Q: What does r2SCAN give for Ca<sub>9</sub>Pd [P6<sub>3</sub>/mcm] (wavelength: 633, thickness: 10)?
A: The smallest principal plasma frequency ħω_p is 2.10 eV, the ratio of the second-largest to the largest principal plasma energy is 0.87, the photon-energy span of the optically clear window above the lowest-lying plasmon mode is 0.00 eV, the reflectance (633 nm) is 74 %, the −ε<sub>1</sub>/ε<sub>2</sub> at 633 nm is 1.81 and the CIELAB L* is 88.